{"compound": "Th2PbC", "space_group": "R-3m", "system": "element: Pb", "method": "r2SCAN, harmonic", "upper bound over lower bound of the lowest forbidden phonon frequency range (DFT-r2SCAN, 1 if there is none)": 2.25, "r2SCAN ZPE [meV atom⁻¹]": 28.6, "r2SCAN vibrational entropy at 298 K [J/(mol K)]": 165.6, "average vibrational frequency of Pb (r2SCAN) [cm-1]": 59, "r²SCAN average force constant of lead [N/m]": 55, "one-dimensional root-mean-square displacement of lead at 0 K from r2SCAN [angstrom]": 0.0419}
{"compound": "Cr(SO4)2", "space_group": "C2/m", "method": "r2SCAN+U+rVV10", "energy above the convex hull [meV atom⁻¹]": 120, "electronic DOS g(EF) [per eV per atom]": 0.20, "band-structure Sommerfeld coefficient γ_band [mJ/(mol K²)]": 5.2, "calculated density [g/cc]": 2.99}
{"compound": "Ce2Al2Sn", "space_group": "Cmcm", "method": "DFT-r2SCAN", "E_coh [eV/atom]": 4.27, "electronic DOS g(EF) [per eV per atom]": 0.66, "band-structure Sommerfeld coefficient γ_band [mJ/(mol K²)]": 7.75, "calculated density [g/cc]": 5.54, "SOC-corrected formation energy [eV/atom]": -0.595}
{"compound": "BiAs2S4", "space_group": "P1", "method": "r2SCAN+rVV10", "phonon entropy at 50 K [J/(mol K)]": 42.0, "phonon entropy at 100 K [J/(mol K)]": 98.0, "phonon entropy at 200 K [J/(mol K)]": 187.6, "phonon entropy at 298 K [J/(mol K)]": 249.2, "phonon entropy at 600 K [J/(mol K)]": 366.1, "phonon entropy at 1000 K [J/(mol K)]": 454.3}
{"compound": "Bi2Se2S", "space_group": "R-3m", "method": "r2SCAN+rVV10", "phonon entropy at 50 K [J/(mol K)]": 39.5, "phonon entropy at 100 K [J/(mol K)]": 95.0, "phonon entropy at 200 K [J/(mol K)]": 170.0, "phonon entropy at 298 K [J/(mol K)]": 217.5, "phonon entropy at 600 K [J/(mol K)]": 303.5, "phonon entropy at 1000 K [J/(mol K)]": 366.5}
{"compound": "La2B4O9", "space_group": "P-1", "method": "r2SCAN, harmonic, at constant volume", "Cv (r2SCAN, harmonic, T = 298 K) [J/(mol K)]": 218}
{"compound": "WRu3Al2", "space_group": "P4/mmm", "system": "+2% biaxial strain in the (100) plane", "method": "PBEsol+DMFT", "γ [mJ/(mol K²)]": 7.614}
{"compound": "Ag4AuGa4", "space_group": "I4/mmm", "method": "DFT-r2SCAN", "energy above the convex hull [meV atom⁻¹]": 106, "E_coh [eV/atom]": 2.90, "electronic DOS g(EF) [per eV per atom]": 0.31, "band-structure Sommerfeld coefficient γ_band [mJ/(mol K²)]": 6.57, "calculated density [g/cc]": 9.82, "SOC-corrected formation energy [eV/atom]": 0.023}
{"compound": "Y2Fe2In", "space_group": "Cmmm", "method": "PBEsol+DMFT", "γ [mJ/(mol K²)]": 22.040}
{"compound": "Hf3Zr2In2", "space_group": "C2/m", "method": "DFT-r2SCAN", "energy above the convex hull [meV atom⁻¹]": 37, "E_coh [eV/atom]": 5.26, "electronic DOS g(EF) [per eV per atom]": 0.75, "band-structure Sommerfeld coefficient γ_band [mJ/(mol K²)]": 12.32, "calculated density [g/cc]": 10.15, "SOC-corrected formation energy [eV/atom]": -0.223}
{"compound": "AgMg2InTe4", "space_group": "I-42m", "method": "r2SCAN+rVV10", "constant-volume heat capacity at 50 K [J/(mol K)]": 90.4, "constant-volume heat capacity at 100 K [J/(mol K)]": 144.8, "constant-volume heat capacity at 200 K [J/(mol K)]": 181.6, "constant-volume heat capacity at 298 K [J/(mol K)]": 190.4, "constant-volume heat capacity at 600 K [J/(mol K)]": 197.6, "constant-volume heat capacity at 1000 K [J/(mol K)]": 198.4}
{"compound": "ScZrRh6", "space_group": "P4/mmm", "method": "DFT-r2SCAN", "energy above the convex hull [meV atom⁻¹]": 1, "E_coh [eV/atom]": 5.99, "electronic DOS g(EF) [per eV per atom]": 0.86, "band-structure Sommerfeld coefficient γ_band [mJ/(mol K²)]": 16.32, "calculated density [g/cc]": 10.44}